First-principles data

AlB2-type LuSi<sub>2</sub> by r2SCAN+rVV10 → ρ 7.21 g/cm³, ΔE vs. competing phases 136 meV atom⁻¹, cohesive energy per atom 5.20 eV/atom, Fermi-level density of states 0.59 per eV per atom; vs measured: LuSi2 (phase not stated): density 7.81 g/cm³ (X-ray density)
LiAgNb2O6 (R-3) by r2SCAN+rVV10 → ρ 5.41 g/cm³, ΔE vs. competing phases 29 meV atom⁻¹, cohesive energy per atom 5.99 eV/atom
Li<sub>9</sub>Ni<sub>2</sub>O<sub>4</sub>F<sub>5</sub> (Immm) by r2SCAN+rVV10 → ρ 3.32 g/cm³, ΔE vs. competing phases 10 meV atom⁻¹, cohesive energy per atom 4.45 eV/atom
AgScSe<sub>2</sub> (R-3m) by r2SCAN+D4 → ρ 5.94 g/cm³, ΔE vs. competing phases 38 meV atom⁻¹; vs measured: AgScSe2 (orthorhombic, AgErSe2 type, P212121): density 5.33 g/cm³ (X-ray density)
KSbS<sub>2</sub> (R-3m) by r2SCAN+rVV10 → ρ 3.64 g/cm³, cohesive energy per atom 3.27 eV/atom; vs measured: KSbS2 (monoclinic, C2/c): density 3.26 g/cm³ (X-ray density)
Mg<sub>2</sub>Ru<sub>2</sub>Ge (P4/mbm) by r²SCAN → ρ 6.46 g/cm³, ΔE vs. competing phases 27 meV atom⁻¹, cohesive energy per atom 4.22 eV/atom, Fermi-level density of states 0.46 per eV per atom
LiSrH2F (P-3m1) by r²SCAN → ρ 3.48 g/cm³, ΔE vs. competing phases 28 meV atom⁻¹, cohesive energy per atom 3.43 eV/atom
BaSrS<sub>4</sub> (C2) by r²SCAN → ρ 3.53 g/cm³, ΔE vs. competing phases 35 meV atom⁻¹, cohesive energy per atom 4.25 eV/atom
KHgF3 (R3c) by optB86b-vdW → ρ 5.61 g/cm³, ΔE vs. competing phases 10 meV atom⁻¹
KBa<sub>2</sub>AgO<sub>4</sub> (P4/mmm) by r2SCAN+rVV10 → ρ 5.77 g/cm³, ΔE vs. competing phases 37 meV atom⁻¹, cohesive energy per atom 4.36 eV/atom
CsNiCl<sub>3</sub> (P6<sub>3</sub>/mmc) by r2SCAN+U → ρ 3.65 g/cm³, ΔE vs. competing phases -57 meV atom⁻¹
ErFe2Si2 (I4/mmm) by r²SCAN → ρ 7.28 g/cm³, ΔE vs. competing phases -50 meV atom⁻¹, Fermi-level density of states 0.28 per eV per atom
ZrH3 (Pm-3n) by GGA-PBE → ρ 5.46 g/cm³, ΔE vs. competing phases 78 meV atom⁻¹, cohesive energy per atom 3.60 eV/atom, Fermi-level density of states 0.23 per eV per atom
BaPt<sub>2</sub>As<sub>2</sub> (P2<sub>1</sub>/m), no spin by r²SCAN → ρ 10.47 g/cm³, cohesive energy per atom 4.68 eV/atom, Fermi-level density of states 0.43 per eV per atom
Ru2CeB2 (Fddd) by r²SCAN → ρ 8.23 g/cm³, ΔE vs. competing phases -27 meV atom⁻¹, cohesive energy per atom 6.39 eV/atom, Fermi-level density of states 0.80 per eV per atom
Co3Be4P (R-3m) by r²SCAN → ρ 5.80 g/cm³, ΔE vs. competing phases 87 meV atom⁻¹, cohesive energy per atom 4.34 eV/atom, Fermi-level density of states 0.33 per eV per atom
LiGeSbTe<sub>3</sub> (Cc) by r2SCAN+rVV10 → ρ 5.73 g/cm³, ΔE vs. competing phases 24 meV atom⁻¹, cohesive energy per atom 3.01 eV/atom
IrZn<sub>2</sub> (Cmcm) by GGA-PBEsol → ρ 13.27 g/cm³, Fermi-level density of states 0.21 per eV per atom
CsWCl<sub>4</sub> (Cmcm) by r2SCAN+U → ρ 3.92 g/cm³, ΔE vs. competing phases 102 meV atom⁻¹
NiPuO2(OH)4·2H2O (I4) by r2SCAN+rVV10 → ρ 5.14 g/cm³, ΔE vs. competing phases 56 meV atom⁻¹, cohesive energy per atom 4.20 eV/atom
Rb2NiPdF6 (Pmma) by r2SCAN+U → ρ 5.09 g/cm³, ΔE vs. competing phases 5 meV atom⁻¹
CaIn<sub>2</sub>P<sub>2</sub> (P6<sub>3</sub>/mmc) by r²SCAN → ρ 4.44 g/cm³, ΔE vs. competing phases -69 meV atom⁻¹, cohesive energy per atom 3.51 eV/atom
L12 TaIr3 (Pm-3m) by r²SCAN → ρ 21.24 g/cm³, ΔE vs. competing phases -160 meV atom⁻¹, cohesive energy per atom 8.08 eV/atom, Fermi-level density of states 0.28 per eV per atom; vs measured: density 20.6 g/cm³ (approximate)
ScNi<sub>4</sub>B<sub>2</sub> (C2/c) by r²SCAN → ρ 6.62 g/cm³, ΔE vs. competing phases 271 meV atom⁻¹, cohesive energy per atom 5.24 eV/atom, Fermi-level density of states 0.45 per eV per atom